Computed values

r2SCAN meta-GGA gives hexagonal BaSn3 (P6_3/mmc, no. 194) a C_abs/V of a small sphere in water (400–700 nm) of 11 μm²/μm³ and a C_abs/V of a small sphere in water (700–1350 nm) of 3.5 μm²/μm³.

r2SCAN meta-GGA gives tetragonal La2Pd3AuZn4 (P-4m2, no. 115) a Drude plasma frequency of 4.59 eV, an RMS Fermi velocity of 5.42 ×10⁵ m/s, a resistivity–mean free path product (ρλ) of 13.5 ×10⁻¹⁶ Ω m², a lowest free-carrier plasma energy of 3.78 eV, a highest plasma frequency ωp in any direction of 4.95 eV and a ρλ along the most favorable axis of 11.4 ×10⁻¹⁶ Ω m².

r2SCAN meta-GGA predicts that tetragonal CmSi2 (I4_1/amd, no. 141) has a Cm-site μ_spin magnitude (incl. SO coupling) of 6.61 μ_B.

r2SCAN meta-GGA predicts that YRu2Sb2 (I4/mmm) has an Im ε_inter at ħω = 3 eV of 10 and an Im ε_inter at ħω = 5 eV of 7.6.